With r2SCAN, we obtain for tetragonal MnCuAs a magnetic moment per formula unit of 0.00 μB.